Simulation summary

[GFN1-xTB (tight binding)] trigonal TaSi5C6 (P3m1): conventional cell volume (Z = 1) = 140.6 Å³
[PBEsol] Hf3ZrN4 (Pm-3m): conventional cell volume = 91.99 Å³, number of formula units Z = 1
[PBEsol] monoclinic In5P2N2Sb (C2): unit cell volume (20 atoms) = 442.6 Å³
[r2SCAN] monoclinic NiCr2S4 (C2/m) (remark: doubtful): volume of the unit cell = 232.4 Å³, number of atoms in the cell = 14, volume per atom = 16.60 Å³
[r2SCAN] KNa2PuO5 (Immm): conventional cell volume (18 atoms) = 275.0 Å³
[r2SCAN] trigonal Sr2LuS3 (P-3m1): unit-cell volume (6 atoms) = 145.0 Å³
[r²SCAN+D3(BJ)] monoclinic Al4SeS5 (Cm): volume of the conventional unit cell = 400.8 Å³, number of atoms in the cell = 20
[HSE06] tetragonal Nb5WCo4 (P4/mmm): cell volume (10 atoms) = 144.3 Å³
[MACE-MPA-0+D3(BJ) (machine-learned potential)] rhombohedral PbZn2I6 (R3m): cell volume (hexagonal axes) = 911.1 Å³, number of atoms in the cell = 27, volume per atom = 33.74 Å³
[SevenNet-0 (machine-learned potential)] cubic NaSrZnBi (F-43m): cell volume V = 487.4 Å³, number of formula units Z = 4
[SevenNet-0 (machine-learned potential)] tetragonal Ta2Si (I4/mcm): unit cell volume = 195.5 Å³, number of formula units Z = 4
[PBEsol] monoclinic Al2SSe2 (Cc): conventional cell volume (20 atoms) = 472.6 Å³
[PBE] Heusler Cu2HfAl: unit-cell volume (16 atoms) = 240.3 Å³
[SevenNet-0 (machine-learned potential)] tetragonal Co4NbV3 (I4/mmm): unit-cell volume (16 atoms) = 198.5 Å³
[PBEsol] orthorhombic Si2CGe (Fmm2): volume of the unit cell (16 atoms) = 260.2 Å³
[SevenNet-l3i5 (machine-learned potential)] In4PO4Cl (C2/m): cell volume V (20 atoms) = 367.7 Å³